Ir2ZnAl in P4/mmm was studied in MACE-MPA-0 (machine-learned potential), where its conventional cell volume (4 atoms) equals 55.01 Å³ and its volume per atom equals 13.75 Å³.